First-principles data

r2SCAN meta-GGA run on Mn2Pd3Au2 (C2/m) finished: total magnetic moment per atom = 0.00 Bohr magnetons per atom
r2SCAN meta-GGA run on Pr2TiO5 (Pnma), (110) surface, ending in half a plane of O over Pr, Pr, Ti, 3 O, 3 O, Ti, Pr, Pr, 4 O and Pr finished: surface energy σ = 0.93 J m-2